{"compound": "Ca4AsNTe", "space_group": "Cmcm, no. 63", "method": "r2SCAN+rVV10", "isochoric molar heat capacity at 50 K [J/(mol K)]": 51.8, "isochoric molar heat capacity at 100 K [J/(mol K)]": 104.3, "isochoric molar heat capacity at 200 K [J/(mol K)]": 145.6, "isochoric molar heat capacity at 298 K [J/(mol K)]": 159.6, "isochoric molar heat capacity at 600 K [J/(mol K)]": 170.8, "isochoric molar heat capacity at 1000 K [J/(mol K)]": 172.9}
{"compound": "Li3UO4", "space_group": "I4/mmm", "method": "r2SCAN+U", "isochoric molar heat capacity at 50 K [J/(mol K)]": 22.4, "isochoric molar heat capacity at 100 K [J/(mol K)]": 68.8, "isochoric molar heat capacity at 200 K [J/(mol K)]": 132.8, "isochoric molar heat capacity at 298 K [J/(mol K)]": 161.6, "isochoric molar heat capacity at 600 K [J/(mol K)]": 188.0, "isochoric molar heat capacity at 1000 K [J/(mol K)]": 195.2}
{"compound": "Rb2Sn(IO3)6", "space_group": "R-3, no. 148", "method": "DFT (r2SCAN)", "isochoric molar heat capacity at 50 K [J/(mol K)]": 151, "isochoric molar heat capacity at 100 K [J/(mol K)]": 292, "isochoric molar heat capacity at 200 K [J/(mol K)]": 446, "isochoric molar heat capacity at 298 K [J/(mol K)]": 526, "isochoric molar heat capacity at 600 K [J/(mol K)]": 624, "isochoric molar heat capacity at 1000 K [J/(mol K)]": 653}
{"compound": "BeAlSiO4(OH)", "space_group": "P21/c", "method": "DFT (r2SCAN)", "isochoric molar heat capacity at 50 K [J/(mol K)]": 4.5, "isochoric molar heat capacity at 100 K [J/(mol K)]": 27.0, "isochoric molar heat capacity at 200 K [J/(mol K)]": 82.8, "isochoric molar heat capacity at 298 K [J/(mol K)]": 124.2, "isochoric molar heat capacity at 600 K [J/(mol K)]": 182.7, "isochoric molar heat capacity at 1000 K [J/(mol K)]": 203.4, "experiment": "heat capacity 126.7 J/(mol K) (euclase, 298.15 K)"}